Computed values

crystal; symmetry; functional; volume [Å³/atom]
Fr4PoSe; P4/mmm; r²SCAN+rVV10; 57.4
Hf4CoPd; P4/mmm; HSE; 19.0